{"formula": "In3Ti8O4Te8", "sg": "P4/mmm", "xc": "DFT (r2SCAN)", "shear modulus [GPa]": 20, "Young's modulus [GPa]": 51}
{"formula": "La4PdGa", "sg": "C2/c", "xc": "DFT (r2SCAN)", "shear modulus [GPa]": 14.6, "Young's modulus [GPa]": 37.8, "Poisson ratio": 0.29, "density [g/cm³]": 6.92, "hydrostatic bulk modulus [GPa]": 26.1, "universal anisotropy index": 1.7}
{"formula": "Ca3Si9B36C", "sg": "R3m", "xc": "DFT (r2SCAN)", "shear modulus [GPa]": 156, "Young's modulus [GPa]": 357, "Poisson ratio": 0.15, "density [g/cm³]": 2.61, "hydrostatic bulk modulus [GPa]": 168, "universal anisotropy index": 0.12}
{"formula": "Cs2HgSnS4", "sg": "P-1", "xc": "r2SCAN+rVV10", "shear modulus [GPa]": 5, "Young's modulus [GPa]": 14}